First-principles data

[PBE+U] 6H-perovskite Ba3CoSb2O9: cell volume = 444.6 Å³, number of atoms in the cell = 30